Computed values

formula  space group  system  method  cell volume per atom [Å3/atom]
Ba2Re2Rh2As3P  #5  4.5 GPa  DFT (r2SCAN)  20.5
Ni3Pd2  #166  -  DFT (r2SCAN)  12.6
Ta3VPt4Al4  #215  -  BEEF-vdW  18.3
CsZnTlF4  #107  -  DFT (PBEsol)  18.0
Co3Ir  #59  -  DFT (r2SCAN)  11.8
Ta4Nb2Ge3C3  #15  -  DFT (r2SCAN)  14.2
AgCu5P  #123  -  DFT (r2SCAN)  13.2
Cs2Li2SnI6  C2/m  -  r2SCAN+rVV10  44.1